When Sr3CoO5 (space group I4/mcm, #140) is calculated with r2SCAN+U, the unit cell volume is 527.8 Å³ and the number of formula units Z is 4.

When Ba4Zr3TiO12 (space group Im-3m, #229) is calculated with GGA-PBEsol, the volume of the unit cell (40 atoms) is 563.0 Å³ and the volume per atom is 14.07 Å³.

We ran HSEsol on Hf2Zr2P (space group P-3m1, #164) and found that its unit-cell volume is 105.1 Å³ and its number of formula units Z is 1.

We ran MACE-MPA-0 (machine-learned potential) on SrHfRu2Si2 (space group P4mm, #99) and found that its conventional cell volume is 121.5 Å³, its number of formula units Z is 1 and its volume per atom is 20.24 Å³.

We ran PBE+D3(BJ) on inverse perovskite Ba3PbO (space group Pm-3m, #221) and found that its volume of the conventional unit cell is 163.0 Å³ and its number of atoms in the cell is 5.

When CuC4N3 (space group Ima2, #46) is calculated with HSE06+D3, the unit cell volume is 471.0 Å³ and the number of formula units Z is 4.

We ran r2SCAN+rVV10 on NiHfF8 (space group C2/m, #12) and found that its unit-cell volume (20 atoms) is 239.2 Å³ and its volume per atom is 11.96 Å³.

We ran r2SCAN+rVV10 on YSbSe (space group I4/mmm, #139) and found that its volume of the unit cell (Z = 4) is 302.2 Å³.

When AuNiSn4 (space group I-4m2, #119) is calculated with BEEF-vdW, the cell volume V is 288.2 Å³, the number of formula units Z is 2 and the volume per atom is 24.02 Å³.

We ran SOGGA on Mg2ZrNi4Ge (space group P4/mmm, #123) and found that its conventional cell volume is 109.1 Å³ and its number of formula units Z is 1.

When ThSe2 (space group Pnma) is calculated with optB88-vdW, the cell volume (12 atoms) is 310.7 Å³.

When BiGaAl2Sb4 (space group P-4m2, #115) is calculated with GGA-PBE, the unit cell volume (Z = 1) is 267.2 Å³ and the volume per atom is 33.40 Å³.

We ran r²SCAN on ordered Hf0.5Zr0.5N (space group P4/mmm, #123) and found that its volume of the unit cell is 47.28 Å³ and its number of atoms in the cell is 4.

We ran HSE on Na2ZnSnS4 (space group I-42m) and found that its unit cell volume is 400.0 Å³, its number of atoms in the cell is 16 and its volume per atom is 25.00 Å³.

We ran r²SCAN on Sm6TaO12 (space group R-3, #148) and found that its unit-cell volume (hexagonal axes) is 831.1 Å³ and its number of formula units Z is 3.

When Be27PoS26 (space group P3m1, #156) is calculated with r²SCAN, the cell volume is 800.3 Å³, the number of atoms in the cell is 54 and the volume per atom is 14.82 Å³.

When Mn5Al6 (space group Immm, #71) is calculated with HSE12s (remark: doubtful: it relaxed to a cell whose proportions differ from the given one's by over 8%), the unit cell volume (22 atoms) is 364.5 Å³.

When Ti5MoC6 (space group C2/m, #12) is calculated with r²SCAN, the unit cell volume (24 atoms) is 243.6 Å³ and the volume per atom is 10.15 Å³.

When Ta4W5 (space group P-3m1) is calculated with WC, the unit cell volume (Z = 1) is 148.5 Å³ and the volume per atom is 16.50 Å³.

We ran PET-OMAD-S (machine-learned potential) on Li2LuAlO4 (space group I-42m, #121) (remark: doubtful: it relaxed to a cell whose proportions differ from the given one's by over 8%) and found that its unit cell volume (Z = 2) is 170.2 Å³.

When Pt2CuAl (space group P4/mmm, #123) is calculated with HSE, the unit-cell volume is 55.08 Å³ and the number of atoms in the cell is 4.

When Sc8MgZn3Ga4 (space group Pm-3m, #221) is calculated with GGA-PBEsol, the cell volume is 294.5 Å³ and the number of atoms in the cell is 16.

We ran r²SCAN on MgYScPt2 (space group I-4m2, #119) and found that its cell volume is 207.5 Å³, its number of atoms in the cell is 10 and its volume per atom is 20.75 Å³.

When Ca2CdWO6 (space group R3, #146) is calculated with GGA-PBEsol, the unit-cell volume (hexagonal axes) is 390.0 Å³, the number of formula units Z is 3 and the volume per atom is 13.00 Å³.

We ran PET-OMAD-S (machine-learned potential) on Hg4SeS3 (space group P-43m, #215) and found that its unit cell volume is 209.4 Å³, its number of formula units Z is 1 and its volume per atom is 26.17 Å³.

We ran GGA-PBE on Si2CGe (space group R3m, #160) and found that its unit cell volume (hexagonal axes) is 183.5 Å³ and its number of atoms in the cell is 12.

When V2Al3Zn3 (space group C222, #21) is calculated with GGA-PBEsol, the cell volume is 224.8 Å³ and the number of atoms in the cell is 16.

When ordered Si0.5Ge0.5 (space group P-3m1, #164) is calculated with GFN1-xTB (tight binding), the unit-cell volume is 92.21 Å³ and the number of atoms in the cell is 4.

We ran GGA-PBEsol on PbTe3 (space group P4/mmm, #123) and found that its unit cell volume is 129.3 Å³ and its number of atoms in the cell is 4.

When W2Al (space group P-3m1) is calculated with r²SCAN, the unit cell volume (Z = 1) is 46.47 Å³.

When CsMnBr3 (space group P63/mmc, #194) is calculated with SevenNet-l3i5 (machine-learned potential) (remark: not the ground state), the unit cell volume (10 atoms) is 349.9 Å³.

When V (space group Pm-3n) is calculated with vdW-DF3-opt2, the unit-cell volume (8 atoms) is 107.0 Å³.